According to r2SCAN+rVV10, Ba7SeS5 (Cmcm) has a mean Bader atomic volume of barium of 30.3 Å3, a mean Bader atomic volume of selenium of 46.9 Å3 and a mean Bader atomic volume of sulfur of 36.7 Å3.
At the r2SCAN+rVV10 level, SnAgCsBr4 (P21/m) shows a mean Bader atomic volume of cesium of 39.0 Å3, a mean Bader atomic volume of silver of 23.3 Å3, a mean Bader atomic volume of tin of 26.2 Å3 and a mean Bader atomic volume of bromine of 37.0 Å3.
At the r2SCAN meta-GGA level, Pt4MgBa2Ge3 (P-4m2) shows a mean Bader atomic volume of barium of 23.9 Å3, a mean Bader atomic volume of magnesium of 6.4 Å3, a mean Bader atomic volume of platinum of 26.3 Å3 and a mean Bader atomic volume of germanium of 17.4 Å3.
At the r2SCAN+rVV10 level, C11H10ClCuN3O2 (P-1) shows a mean Bader atomic volume of copper of 10.7 Å3, a mean Bader atomic volume of carbon of 9.5 Å3, a mean Bader atomic volume of oxygen of 16.2 Å3, a mean Bader atomic volume of nitrogen of 12.4 Å3, a mean Bader atomic volume of hydrogen of 5.7 Å3 and a mean Bader atomic volume of chlorine of 33.1 Å3.
At the r2SCAN meta-GGA level, Cr2MnRh6 (C2/m) shows a mean Bader atomic volume of chromium of 10.0 Å3, a mean Bader atomic volume of manganese of 10.6 Å3 and a mean Bader atomic volume of rhodium of 15.3 Å3.
According to r2SCAN meta-GGA, Ga2Ag13 (P-1) has a mean Bader atomic volume of silver of 17.3 Å3 and a mean Bader atomic volume of gallium of 15.6 Å3.
At the r2SCAN meta-GGA level, Ag2CoLa6 (P21/c) shows a mean Bader atomic volume of lanthanum of 31.1 Å3, a mean Bader atomic volume of cobalt of 22.9 Å3 and a mean Bader atomic volume of silver of 37.4 Å3.
According to r2SCAN meta-GGA, SnCu2Zr2SiAs2 (P-4m2) has a mean Bader atomic volume of zirconium of 14.5 Å3, a mean Bader atomic volume of copper of 12.5 Å3, a mean Bader atomic volume of tin of 21.9 Å3, a mean Bader atomic volume of silicon of 19.8 Å3 and a mean Bader atomic volume of arsenic of 21.2 Å3.
At the r2SCAN meta-GGA level, Sn2Ag2YLa (P3m1) shows a mean Bader atomic volume of lanthanum of 24.0 Å3, a mean Bader atomic volume of yttrium of 17.0 Å3, a mean Bader atomic volume of silver of 24.6 Å3 and a mean Bader atomic volume of tin of 30.8 Å3.
At the r2SCAN meta-GGA level, Al4Ni2LuLa (Amm2) shows a mean Bader atomic volume of lanthanum of 22.1 Å3, a mean Bader atomic volume of lutetium of 16.8 Å3, a mean Bader atomic volume of nickel of 26.3 Å3 and a mean Bader atomic volume of aluminum of 13.9 Å3.
According to r2SCAN meta-GGA, Zn2Ni3Ti (P-3m1) has a mean Bader atomic volume of titanium of 9.3 Å3, a mean Bader atomic volume of nickel of 13.2 Å3 and a mean Bader atomic volume of zinc of 11.7 Å3.
At the r2SCAN meta-GGA level, La2Au4Ga3Ge (P-4m2) shows a mean Bader atomic volume of lanthanum of 22.5 Å3, a mean Bader atomic volume of gold of 24.8 Å3, a mean Bader atomic volume of gallium of 15.6 Å3 and a mean Bader atomic volume of germanium of 18.0 Å3.
At the r2SCAN meta-GGA level, MgRhPt (Imma) shows a mean Bader atomic volume of magnesium of 6.1 Å3, a mean Bader atomic volume of platinum of 23.1 Å3 and a mean Bader atomic volume of rhodium of 20.2 Å3.
According to r2SCAN+rVV10, defect chalcopyrite Ga2HgTe4 has a mean Bader atomic volume of mercury of 28.8 Å3, a mean Bader atomic volume of gallium of 18.2 Å3 and a mean Bader atomic volume of tellurium of 39.4 Å3.
At the r2SCAN meta-GGA level, CuNi2Fe (P4/mmm) shows a mean Bader atomic volume of iron of 10.4 Å3, a mean Bader atomic volume of nickel of 11.4 Å3 and a mean Bader atomic volume of copper of 11.0 Å3.
According to r2SCAN meta-GGA, Rh3RuLa2Sb4 (P-4m2) has a mean Bader atomic volume of lanthanum of 22.3 Å3, a mean Bader atomic volume of ruthenium of 20.9 Å3, a mean Bader atomic volume of rhodium of 21.0 Å3 and a mean Bader atomic volume of antimony of 22.1 Å3.
At the r2SCAN meta-GGA level, MoPt2Si3 (Pmc21) shows a mean Bader atomic volume of molybdenum of 14.7 Å3, a mean Bader atomic volume of platinum of 19.7 Å3 and a mean Bader atomic volume of silicon of 11.4 Å3.
According to r2SCAN meta-GGA, Li4K2AsP (Pmm2) has a mean Bader atomic volume of potassium of 24.9 Å3, a mean Bader atomic volume of lithium of 4.1 Å3, a mean Bader atomic volume of arsenic of 58.1 Å3 and a mean Bader atomic volume of phosphorus of 55.5 Å3.
At the r2SCAN meta-GGA level, FeMnTi2 (Fm-3m) shows a mean Bader atomic volume of titanium of 10.7 Å3, a mean Bader atomic volume of manganese of 17.2 Å3 and a mean Bader atomic volume of iron of 17.6 Å3.
According to r2SCAN meta-GGA, Al2Ni9W (P4/mmm) has a mean Bader atomic volume of tungsten of 13.1 Å3, a mean Bader atomic volume of nickel of 12.3 Å3 and a mean Bader atomic volume of aluminum of 5.2 Å3.
According to r2SCAN+rVV10, Mn2Se3S (P-3m1) has a mean Bader atomic volume of manganese of 9.9 Å3, a mean Bader atomic volume of selenium of 26.0 Å3 and a mean Bader atomic volume of sulfur of 23.7 Å3.
According to r2SCAN meta-GGA, GaRu3Y4 (P4/mmm) has a mean Bader atomic volume of yttrium of 14.9 Å3, a mean Bader atomic volume of ruthenium of 26.3 Å3 and a mean Bader atomic volume of gallium of 24.0 Å3.
At the r2SCAN+rVV10 level, Rb2Li4BiSb (Pmm2) shows a mean Bader atomic volume of rubidium of 34.2 Å3, a mean Bader atomic volume of lithium of 4.5 Å3, a mean Bader atomic volume of bismuth of 77.2 Å3 and a mean Bader atomic volume of antimony of 75.1 Å3.
At the r2SCAN+U level, GaMnCsF6 (Imma) shows a mean Bader atomic volume of cesium of 38.5 Å3, a mean Bader atomic volume of manganese of 9.9 Å3, a mean Bader atomic volume of gallium of 6.4 Å3 and a mean Bader atomic volume of fluorine of 15.0 Å3.
At the r2SCAN+U level, W4SrO12 (Im-3m) shows a mean Bader atomic volume of strontium of 14.5 Å3, a mean Bader atomic volume of tungsten of 9.0 Å3 and a mean Bader atomic volume of oxygen of 14.1 Å3.
According to r2SCAN meta-GGA, GaIr5Sc2Si2 (P4/mbm) has a mean Bader atomic volume of scandium of 9.9 Å3, a mean Bader atomic volume of iridium of 20.7 Å3, a mean Bader atomic volume of gallium of 11.8 Å3 and a mean Bader atomic volume of silicon of 7.9 Å3.
At the r2SCAN meta-GGA level, Ni5Sn3 (C2/c) shows a mean Bader atomic volume of nickel of 12.4 Å3 and a mean Bader atomic volume of tin of 17.4 Å3.
At the r2SCAN meta-GGA level, FeMnRb2H6 (P-3m1) shows a mean Bader atomic volume of rubidium of 29.2 Å3, a mean Bader atomic volume of manganese of 14.6 Å3, a mean Bader atomic volume of iron of 11.6 Å3 and a mean Bader atomic volume of hydrogen of 10.7 Å3.
According to r2SCAN meta-GGA, Ti4MoTe4 (I4/m) has a mean Bader atomic volume of titanium of 12.0 Å3, a mean Bader atomic volume of molybdenum of 18.9 Å3 and a mean Bader atomic volume of tellurium of 35.0 Å3.
According to r2SCAN meta-GGA, AgHfB (P-3m1) has a mean Bader atomic volume of hafnium of 14.2 Å3, a mean Bader atomic volume of silver of 20.8 Å3 and a mean Bader atomic volume of boron of 9.2 Å3.
According to r2SCAN meta-GGA, Fe2VTaSb2 (Pm) has a mean Bader atomic volume of tantalum of 15.4 Å3, a mean Bader atomic volume of vanadium of 11.7 Å3, a mean Bader atomic volume of iron of 14.2 Å3 and a mean Bader atomic volume of antimony of 22.5 Å3.
At the r2SCAN meta-GGA level, Rh5Mg3 (Cmmm) shows a mean Bader atomic volume of magnesium of 5.0 Å3 and a mean Bader atomic volume of rhodium of 20.2 Å3.